First-principles data

crystal  space group  method  root-mean-square displacement of Mn along one axis at 298 K [angstrom]  root-mean-square displacement of V along one axis at 298 K [angstrom]  root-mean-square displacement of Se along one axis at 298 K [angstrom]
MnV$_{2}$Se$_{4}$  C2/m, #12  r²SCAN  0.101  0.080  0.082